DFT results

According to r²SCAN+rVV10, Ba2Ge2Bi [Cmmm] has a Ba 5d projected DOS at the Fermi level (states/eV per Ba atom) of 0.34, a Ge 4s projected DOS at the Fermi level (states/eV per Ge atom) of 0.034, a Ge 4p projected DOS at the Fermi level (states/eV per Ge atom) of 0.39, a Bi 6s projected DOS at the Fermi level (states/eV per Bi atom) of 0.036 and a Bi 6p projected DOS at the Fermi level (states/eV per Bi atom) of 0.46. At the r2SCAN level, ZrZn8 [I4/mmm] shows a Zr 4d projected DOS at the Fermi level (states/eV per Zr atom) of 1.01 and a Zn 3d projected DOS at the Fermi level (states/eV per Zn atom) of 0.009. At the r2SCAN level, Nb2CuIn [P4/mmm] shows a Nb 4d projected DOS at the Fermi level (states/eV per Nb atom) of 1.16, a Cu 3d projected DOS at the Fermi level (states/eV per Cu atom) of 0.22, an In 5s projected DOS at the Fermi level (states/eV per In atom) of 0.011 and an In 5p projected DOS at the Fermi level (states/eV per In atom) of 0.25. At the r2SCAN level, Hf2Zr3Rh3 [Immm] shows a Hf 5d projected DOS at the Fermi level (states/eV per Hf atom) of 0.94, a Zr 4d projected DOS at the Fermi level (states/eV per Zr atom) of 0.86 and a Rh 4d projected DOS at the Fermi level (states/eV per Rh atom) of 0.65. According to r2SCAN, Mo2RhPd [P4/mmm] has a Mo 4d projected DOS at the Fermi level (states/eV per Mo atom) of 0.91, a Rh 4d projected DOS at the Fermi level (states/eV per Rh atom) of 0.52 and a Pd 4d projected DOS at the Fermi level (states/eV per Pd atom) of 0.32. At the r2SCAN level, Y2Ir5InB2 [P4/mbm] shows an Y 4d projected DOS at the Fermi level (states/eV per Y atom) of 0.21, an Ir 5d projected DOS at the Fermi level (states/eV per Ir atom) of 0.25, an In 5s projected DOS at the Fermi level (states/eV per In atom) of 0.011, an In 5p projected DOS at the Fermi level (states/eV per In atom) of 0.076 and a B 2p projected DOS at the Fermi level (states/eV per B atom) of 0.081. According to r2SCAN, Ti6Ni5Ru [C2/m] has a Ti 3d projected DOS at the Fermi level (states/eV per Ti atom) of 0.80, a Ni 3d projected DOS at the Fermi level (states/eV per Ni atom) of 0.48 and a Ru 4d projected DOS at the Fermi level (states/eV per Ru atom) of 0.23. According to r²SCAN+U+rVV10, K3LiMn2Br9 [P-3m1] has a Mn 3d projected DOS at the Fermi level (states/eV per Mn atom) of 0.22 and a Br 4p projected DOS at the Fermi level (states/eV per Br atom) of 0.15. According to r2SCAN, Cr2Cu3Sb4 [P63/mmc] has a Cr 3d projected DOS at the Fermi level (states/eV per Cr atom) of 0.72, a Cu 3d projected DOS at the Fermi level (states/eV per Cu atom) of 0.093, a Sb 5s projected DOS at the Fermi level (states/eV per Sb atom) of 0.055 and a Sb 5p projected DOS at the Fermi level (states/eV per Sb atom) of 0.35. According to r2SCAN, Pt2AuIn4 [R-3m] has a Pt 5d projected DOS at the Fermi level (states/eV per Pt atom) of 0.22, an Au 5d projected DOS at the Fermi level (states/eV per Au atom) of 0.068, an In 5s projected DOS at the Fermi level (states/eV per In atom) of 0.087 and an In 5p projected DOS at the Fermi level (states/eV per In atom) of 0.42. At the r2SCAN level, Mg5Rh6Bi [Cmmm] shows a Rh 4d projected DOS at the Fermi level (states/eV per Rh atom) of 0.46, a Bi 6s projected DOS at the Fermi level (states/eV per Bi atom) of 0.046 and a Bi 6p projected DOS at the Fermi level (states/eV per Bi atom) of 0.24. According to r2SCAN, IrPdSi2 [Pmc21] has an Ir 5d projected DOS at the Fermi level (states/eV per Ir atom) of 0.23, a Pd 4d projected DOS at the Fermi level (states/eV per Pd atom) of 0.14 and a Si 3p projected DOS at the Fermi level (states/eV per Si atom) of 0.16. According to r2SCAN, La2RhAgGa [P21/m] has a La 5d projected DOS at the Fermi level (states/eV per La atom) of 0.93, a La 4f projected DOS at the Fermi level (states/eV per La atom) of 0.10, a Rh 4d projected DOS at the Fermi level (states/eV per Rh atom) of 0.33, an Ag 4d projected DOS at the Fermi level (states/eV per Ag atom) of 0.059, a Ga 4s projected DOS at the Fermi level (states/eV per Ga atom) of 0.043 and a Ga 4p projected DOS at the Fermi level (states/eV per Ga atom) of 0.75. At the r2SCAN level, Y2Co3CuGe4 [P-4m2] shows an Y 4d projected DOS at the Fermi level (states/eV per Y atom) of 0.49, a Co 3d projected DOS at the Fermi level (states/eV per Co atom) of 0.90, a Cu 3d projected DOS at the Fermi level (states/eV per Cu atom) of 0.087, a Ge 4s projected DOS at the Fermi level (states/eV per Ge atom) of 0.018 and a Ge 4p projected DOS at the Fermi level (states/eV per Ge atom) of 0.26. According to r2SCAN, Ti8C3Sb2N3 [P-3m1] has a Ti 3d projected DOS at the Fermi level (states/eV per Ti atom) of 0.84, a C 2p projected DOS at the Fermi level (states/eV per C atom) of 0.074, a Sb 5s projected DOS at the Fermi level (states/eV per Sb atom) of 0.050, a Sb 5p projected DOS at the Fermi level (states/eV per Sb atom) of 0.34 and a N 2p projected DOS at the Fermi level (states/eV per N atom) of 0.099. At the r²SCAN+rVV10 level, NbTe2 [R-3m] shows a Nb 4d projected DOS at the Fermi level (states/eV per Nb atom) of 0.73, a Te 5s projected DOS at the Fermi level (states/eV per Te atom) of 0.009 and a Te 5p projected DOS at the Fermi level (states/eV per Te atom) of 0.16.